First-principles data

Task: estimate the r2SCAN+U result for monoclinic V5BiO10 (space group #12).
Answer: unit cell volume (128 atoms) 1460 Å³

Q: What does r2SCAN+rVV10 give for monoclinic VI2 (space group #10)?
A: The unit cell volume is 379.1 Å³ and the number of atoms in the cell is 12.